First-principles data

Within DFT (r2SCAN), Ta6W5Ge (space group Immm) is found to have a mean imaginary dielectric constant ε₂ due to interband transitions at wavelengths of 800 to 2500 nm of 42.
Pd7MgSe2 (space group I4/mmm, #139) was studied in DFT (r2SCAN), where its mean imaginary dielectric constant ε₂ due to interband transitions at wavelengths of 800 to 2500 nm equals 36.
TiAs2 (space group Pnma, #62) was studied in DFT (r2SCAN), where its mean imaginary dielectric constant ε₂ due to interband transitions at wavelengths of 800 to 2500 nm equals 30.
Within DFT (r2SCAN), ZnNi2Tb2 (space group Immm, #71) is found to have a mean imaginary dielectric constant ε₂ due to interband transitions at wavelengths of 800 to 2500 nm of 37.
Ga2IrRhY (space group I-4m2, #119) was studied in DFT (r2SCAN), where its mean imaginary dielectric constant ε₂ due to interband transitions at wavelengths of 800 to 2500 nm equals 22.
Within DFT (r2SCAN), Cu5Pd (space group Amm2, #38) is found to have a mean imaginary dielectric constant ε₂ due to interband transitions at wavelengths of 800 to 2500 nm of 23.
RuZn2Si (space group P63/mmc) was studied in DFT (r2SCAN), where its mean imaginary dielectric constant ε₂ due to interband transitions at wavelengths of 800 to 2500 nm equals 12.
Pd7Cu4Ga (space group P-3m1) was studied in DFT (r2SCAN), where its mean imaginary dielectric constant ε₂ due to interband transitions at wavelengths of 800 to 2500 nm equals 38.